With DFT (r2SCAN), we obtain for RaPb3F8 [I4/mmm] a ΔE(VB1–VB2) of 0.00 eV.

With r²SCAN+rVV10 shifted to the HSE06 gap, we obtain for monoclinic Rb3PuSb2Te6 [No. 12] a static refractive index n(0) of 2.89, an ε∞ of 8.37, a real part of the complex refractive index at 589 nm of 3.38, a Δn(λ → ∞) of 0.353, a birefringence at 589 nm of 0.695 and an absorption threshold for vertical transitions at α = 1 μm⁻¹ of 2.14 eV.

Calculations on KYCu2Sb2 [P-3m1] with r²SCAN+rVV10 yield a magnitude of the Sb quadrupole coupling constant of 107 MHz and a highest Sb NQR frequency of 32.0 MHz.

Calculations on monoclinic Tl2BaTiF8 [No. 10] with DFT (r2SCAN) yield a volume of 18 Å³/atom.

Calculations on triclinic Ba2Cu7(AsO4)6 [No. 2] with r²SCAN+U yield a formation energy relative to the convex hull of 0.0 meV per atom and a ρ of 5.13 g/cm3.

With r²SCAN+rVV10, we obtain for tetragonal Ba2HTeF [No. 119] an electron effective mass in the ab plane of 0.88 mₑ and an electron effective mass along the c axis of 0.44 mₑ.

With optB88-vdW+SOC, we obtain for cubic Ti2MoNi [No. 225] (cell parameters taken from Ti2MoAl) a D(E) averaged from about 0.2 eV below to about 0.2 eV above EF of 0.626 states/eV per atom and a largest atomic spin magnetic moment of 0.000 μ_B.

With r²SCAN+U, we obtain for rhombohedral BaBi3Fe3TiO12 [No. 146] a bulk elastic modulus of 107 GPa.